crystal; space group; theory; result
hexagonal MgK₆O₄; P6₃mc; r2SCAN; unit cell volume (Z = 2) 406.3 Å³
sinoite (disilicon dinitride oxide); -; SevenNet-0 (machine-learned potential); "cell volume 243.6 Å³; number of formula units Z 4; volume per atom 12.18 Å³"
trigonal HfGeSi₂O₈; P3; PBE; cell volume (12 atoms) 230.6 Å³
cubic Zr₂CaBaO₆; Fm3̄m; PBEsol; "cell volume 568.3 Å³; number of formula units Z 4; volume per atom 14.21 Å³"
monoclinic PtZrHfSe₃STe₂; Cm; rVV10; "unit cell volume 466.4 Å³; number of formula units Z 2; volume per atom 25.91 Å³"
tetragonal V₂MgO₄; I4₁/a; r²SCAN+U; "cell volume V 299.3 Å³; number of formula units Z 4"
hexagonal Cu₉Mg₂Ca; P6₃/mmc; r2SCAN; "conventional cell volume 344.2 Å³; number of formula units Z 2; volume per atom 14.34 Å³"
cubic SnIrRuMg; F4̄3m; r2SCAN; "volume of the unit cell 248.6 Å³; number of atoms in the cell 16; volume per atom 15.54 Å³"